Computed values

formula	symmetry	theory	electronic permittivity	refractive index	birefringence	reflectance below the gap	electronic polarisability [Å³ per formula unit]
InAlVF6	#149	hybrid DFT (HSE06)	2.37	1.54	0.001	0.045	10.6